Computed values

Zr₂TiIn (#123); r²SCAN; calculated Eg 0.00 eV
Rb₃LaY₂S₆ (#12); HSE06; calculated Eg 3.34 eV
Zr2NiZn3 (P63/mmc), (10-10) surface, 4.4 Å film; HSE06; calculated Eg 0.00 eV
LiV₂Br₆ (#162); HSE06; calculated Eg 0.95 eV
FrNiNbO₂F₄ (#5); HSE06; calculated Eg 4.57 eV
Li2MgI4 (P-1); evGW0@PBEsol; calculated Eg 4.15 eV
Cd₄BeS₅ (#82); r2SCAN+rVV10; calculated Eg 2.02 eV
K2Pu2Cl7 (Cmmm); HSE06; calculated Eg 0.00 eV